According to DFT (PBE), MgZnS2 (No. 122) has a magnetic moment per formula unit of 0.00 μB.